First-principles data

When BiZrO4 [P-1] is calculated with r2SCAN+rVV10, the volume of the conventional unit cell is 312.7 Å³ and the number of atoms in the cell is 24. We ran PBEsol+D3(BJ) on K4SiCN4 [#12] and found that its unit-cell volume is 372.2 Å³ and its number of atoms in the cell is 20. When Ba2PtH4 [#62] is calculated with r2SCAN+rVV10, the unit-cell volume is 469.0 Å³, the number of atoms in the cell is 28 and the volume per atom is 16.75 Å³. We ran PET-OMat-S (machine-learned potential) on Ca2BiBr [#187] and found that its conventional cell volume is 137.8 Å³, its number of atoms in the cell is 4 and its volume per atom is 34.46 Å³. We ran MACE-MPA-0 (machine-learned potential) on ZnMnS2 [#156] and found that its volume of the unit cell is 169.3 Å³ and its number of formula units Z is 2. We ran DFT (r2SCAN) on Li2Nb3O3 [#8] and found that its cell volume V (32 atoms) is 353.9 Å³ and its volume per atom is 11.06 Å³. We ran DFT (r2SCAN) on Zn2ScIn3O8 [#166] and found that its unit cell volume (hexagonal axes) is 524.7 Å³ and its number of atoms in the cell is 42. We ran DFT (PBEsol) on NbV2Cr21 [#12] and found that its cell volume V is 553.7 Å³ and its number of formula units Z is 2. When Pd [Fm-3m] is calculated with PW91, the conventional cell volume is 61.24 Å³ and the number of atoms in the cell is 4. When AgCu [#166] is calculated with EAM (force field), the unit cell volume (hexagonal axes) is 88.50 Å³ and the number of atoms in the cell is 6. We ran DFT (r2SCAN) on ordered Ca2Mg0.5Hg2.5 [#123] and found that its unit cell volume (10 atoms) is 252.5 Å³ and its volume per atom is 25.25 Å³. We ran DFT (r2SCAN) on NaAgF2 [#194] and found that its conventional cell volume (8 atoms) is 105.6 Å³. We ran DFT (r2SCAN) on Ba2LaRuO6 [#148] (remark: not the ground state) and found that its unit cell volume (hexagonal axes) is 470.6 Å³ and its number of atoms in the cell is 30. When ThZr2O6 [#15] is calculated with DFT (r2SCAN), the volume of the conventional unit cell (Z = 4) is 477.0 Å³. When Ca3GeO [Pnma] is calculated with DFT (r2SCAN), the unit-cell volume (Z = 4) is 417.4 Å³. We ran PET-OMat-S (machine-learned potential) on SbNi2AlO6 [#146] and found that its unit cell volume (hexagonal axes) is 308.0 Å³ and its number of formula units Z is 3.